Simulation summary

compound & symmetry & system & method & remark & result \\
\hline
BaGeF6 & R-3m & - & DFT (r2SCAN) & - & V$_{zz}$ at the Ba nucleus 2.68 ×10²¹ V/m²; η$_Q$(Ba) 0.00; modulus of the barium nuclear quadrupole coupling e²Qq/h 15.3 MHz; highest ν$_{NQR}$(Ba) 7.66 MHz; V$_{zz}$ at the Ge nucleus -1.09 ×10²¹ V/m²; η$_Q$(Ge) 0.00 \\
HfTiN2Br2 & Pmm2 & - & r2SCAN+rVV10 & - & NN Ti–N separation 2.02 Å; NN Hf–N separation 2.08 Å; NN Ti–Br separation 2.62 Å; NN Hf–Br separation 2.71 Å \\
ordered Sn$_{0.6}$Ge$_{0.4}$ & R3m, no. 160 & - & PET-OMAD-S (machine-learned potential) & - & Hill shear modulus 21.48 GPa; polycrystalline Young's modulus (Hill) 55.73 GPa; elastic constant C$_{11}$ 77.93 GPa; elastic constant C$_{12}$ 30.50 GPa; elastic constant C$_{13}$ 27.50 GPa; elastic constant C$_{33}$ 86.06 GPa \\
ordered In$_{0.625}$Ga$_{0.375}$Se & P3m1, no. 156 & - & MACE-MPA-0+D3(BJ) (machine-learned potential) & - & elastic constant C$_{44}$ 9.53 GPa; Voigt-Reuss-Hill Poisson ratio ν$_{VRH}$ 0.277 \\
Rh$_3$Ca$_4$ & C2/c, no. 15 & - & DFT (r2SCAN) & - & elastic constant C$_{11}$ 81.0 GPa; elastic constant C$_{12}$ 26.6 GPa; elastic constant C$_{13}$ 38.3 GPa; elastic constant C$_{22}$ 62.4 GPa; elastic constant C$_{23}$ 34.6 GPa; elastic constant C$_{33}$ 79.3 GPa \\
AlNiLa$_2$O$_6$ & C2/m, no. 12 & - & r2SCAN+U & - & E$_{hull}$ 41 meV/atom; density ρ 6.80 g cm⁻³ \\
ZnCrO4 & Cmcm & - & DFT (r2SCAN) & - & r2SCAN-BTE κ$_l$ ∥ a at room temperature 6.01 W m-1 K-1; b-axis lattice thermal conductivity at room temperature from the Boltzmann transport equation with r2SCAN 3.94 W m-1 K-1; κ$_{ph}$ ∥ c (300 K, BTE, r2SCAN) 3.68 W m-1 K-1; r2SCAN BTE mean free path Λ$_{50}$ at 50% thermal conductivity accumulation at room temperature 18.2 nm; average LTC at room temperature excluding isotope scattering, from r2SCAN Boltzmann transport calculations 4.59 W m-1 K-1; Γ$_{4ph}$/Γ$_{total}$ of heat-carrying phonons at room temperature (r2SCAN, BTE) 8.2 % \\
Rh2GeP & Pmc21 & - & DFT (r2SCAN) & - & DOS(E$_F$) 0.15 per eV per atom \\
2H-molybdenum(IV) selenide & - & antisite selenium on the molybdenum sublattice (SeMo) & DD-RSH-CAM & further charges may be stable & (-/0) acceptor level above the valence band 0.70 eV; (-/0) acceptor level below the conduction band 0.68 eV \\
AlInMnS$_4$ & Pnma, no. 62 & - & hybrid DFT (HSE06) & - & computed minimum direct band gap 1.78 eV \\
Ni$_6$O$_7$ & P$\bar{1}$, no. 2 & at 300 K & r2SCAN+U & - & median mean free path Λ of thermal energy carriers 47 nm; median phonon group velocity (heat-carrying modes) 3.7 km/s; median phonon scattering time for heat-carrying modes 12 ps \\
VTi$_2$O$_6$ & P4$_2$/mnm, no. 136 & - & hybrid DFT (HSE06) & - & computed band-gap energy 2.79 eV \\
Pd$_4$Sc & Imma, no. 74 & - & DFT (r2SCAN) & - & resistivity–mean free path product along the worst axis 21.3 ×10⁻¹⁶ Ω m² \\
GaIrV & Cmcm, no. 63 & - & r2SCAN+SOC & - & orbital magnetic moment of vanadium with spins along the b axis 0.033 μB; orbital magnetic moment of vanadium with spins along c -0.003 μB \\
Sn$_2$MnBiSe$_5$ & Cmc2$_1$, no. 36 & - & r2SCAN+rVV10 & - & modulus of the manganese nuclear quadrupole coupling e²Qq/h 26.5 MHz; highest ν$_{NQR}$(Mn) 7.71 MHz \\
CuPtRhZr & Pmmm, no. 47 & - & DFT (r2SCAN) & - & V$_{zz}$ at the Zr nucleus 2.36 ×10²¹ V/m²; η$_Q$(Zr) 0.56; modulus of the zirconium nuclear quadrupole coupling e²Qq/h 10.0 MHz; highest ν$_{NQR}$(Zr) 2.85 MHz; V$_{zz}$ at the Rh nucleus -9.70 ×10²¹ V/m²; η$_Q$(Rh) 0.70 \\
Ru$_4$VZr$_5$ & P4/mmm, no. 123 & - & r2SCAN+SOC & - & orbital magnetic moment of vanadium with spins along c -0.037 μB; m$_{orb}$(V) for M ∥ a -0.038 μB \\
chalcopyrite copper aluminium disulphide & I$\bar{4}$2d, no. 122 & n-type conduction & r2SCAN+SOC & - & S at carrier concentration 1e+18 cm⁻³ and T = 600 K -555 μV K⁻¹; S at carrier concentration 1e+19 cm⁻³ and T = 600 K -360 μV K⁻¹; S at carrier concentration 1e+20 cm⁻³ and T = 600 K -189 μV K⁻¹; S at carrier concentration 1e+21 cm⁻³ and T = 600 K -70 μV K⁻¹ \\
ReHo$_2$C$_2$ & Pnma, no. 62 & - & DFT (r2SCAN) & - & reflection dip wavelength λ$_{dip}$ 480 nm; reflectance at the local minimum of the reflection spectrum 40 % \\
Cu$_2$CaSi & Cmcm, no. 63 & - & DFT (r2SCAN) & - & V$_{zz}$ at the Ca nucleus 2.58 ×10²¹ V/m²; η$_Q$(Ca) 0.47; modulus of the calcium nuclear quadrupole coupling e²Qq/h 2.54 MHz; highest ν$_{NQR}$(Ca) 0.532 MHz; V$_{zz}$ at the Cu nucleus 3.02 ×10²¹ V/m²; η$_Q$(Cu) 0.51 \\
Mg3NiAl3Ge2 & P-62m & - & DFT (r2SCAN) & - & average Bader charge of Mg 1.61 e; average Bader charge of Ni -3.49 e; average Bader charge of Al 1.29 e; average Bader charge of Ge -2.60 e \\
HfCoNiSi3 & R3m & +0.5% biaxial strain in the (0001) plane & SCAN & - & DOS within ~0.2 eV of E$_F$ 0.328 states/eV per atom \\
Al$_8$Cr$_4$La & I4/mmm, no. 139 & - & DFT (r2SCAN) & - & largest local moment 3.02 μB; saturation magnetic polarisation J$_s$ 0.00 T; modulus of the electron spin polarization P(E$_F$) 0.00 %; energy advantage of parallel spin alignment over the best alternative arrangement -403 meV per magnetic atom \\
NaSnF2Br & P21/m & - & rSCAN & doubtful & hole effective mass (harmonic mean over directions) 1.369 mₑ \\